Computed values

r2SCAN meta-GGA run on Ti3B4N (R-3m) finished: unit-cell volume (hexagonal axes, Z = 3) = 210.7 Å³
r2SCAN+rVV10 run on Bi3S5 (P-1) finished: unit cell volume = 2006 Å³, number of formula units Z = 10, volume per atom = 25.07 Å³
rev-vdW-DF2 run on Sn2S3Se (Cm) finished: unit cell volume (12 atoms) = 286.4 Å³
SevenNet-0 (machine-learned potential) run on HfN (P63/mmc) finished: cell volume V (4 atoms) = 46.79 Å³, volume per atom = 11.70 Å³
DFT (PBEsol) run on MoPAs (Cmc21) finished: unit cell volume (Z = 4) = 185.7 Å³
DFT (PBEsol) run on TiTaGe (I4/mmm) finished: volume of the conventional unit cell (Z = 4) = 200.4 Å³
r2SCAN meta-GGA run on tetragonal PtO finished: volume of the conventional unit cell (Z = 2) = 51.52 Å³, volume per atom = 12.88 Å³
revTPSS run on zircon-type ErVO4 finished: volume of the conventional unit cell (24 atoms) = 314.4 Å³